At the DFT (r2SCAN) level, K₂Sn(AsO₄)₂ (space group #147) shows a hole mass (in the ab plane) of 11 m_e and a hole mass (along c) of 9.6 m_e. According to DFT (r2SCAN), Nb₃O₇F (space group #8) has a hole mass (along c) of 1.1 m_e, a hole mass (along b) of 2.7 m_e and a hole mass (along a) of 6.4 m_e. At the r2SCAN+U level, Co₆OF₁₁ (space group #38) shows a hole mass (along c) of 17 m_e, a hole mass (along b) of 20 m_e and a hole mass (along a) of 25 m_e. According to DFT (r2SCAN), NaPbScF₆ (space group #163) has a hole mass (in the ab plane) of 1.5 m_e and a hole mass (along c) of 1.1 m_e. At the DFT (r2SCAN) level, Sr₃Cu₂Cd₂As₄ (space group #164) shows a hole mass (in the ab plane) of 0.19 m_e and a hole mass (along c) of 3.5 m_e. According to r2SCAN+U, Sr₃Ta₂VO₉ (space group #164) has a hole mass (in the ab plane) of 1.6 m_e and a hole mass (along c) of 30 m_e. According to DFT (r2SCAN), Y₂HfO₅ (space group #63) has a hole mass (along c) of 1.1 m_e, a hole mass (along b) of 4.0 m_e and a hole mass (along a) of 4.1 m_e. According to r2SCAN+U, MgMn₄Si₈O₂₂ (space group #1) has a hole mass (along c) of 1.6 m_e and a hole mass (at 18° from [110]) of 13 m_e.